formula  space group  case  functional  remark  result
tetragonal yttrium niobate  No. 88  (001) face, film 5.4 angstroms in thickness  MACE-MPA-0 (machine-learned potential)  -  surface energy per unit area 0.70 J m⁻²
hexagonal NaBaP  No. 189  -  r2SCAN meta-GGA  -  n (E ⊥ c) 2.696; refractive index for light polarized along the c axis 2.720
monoclinic Ba2N2F  No. 15  -  r2SCAN meta-GGA  without LO-TO splitting  maximum zone-center phonon frequency (no LO-TO splitting) 1314 cm⁻¹
MgRh8  I4/mmm  -  r2SCAN meta-GGA  -  (ρλ)_max (worst transport axis) 8.61 ×10⁻¹⁶ Ω m²; degree of transport spin polarisation 23 %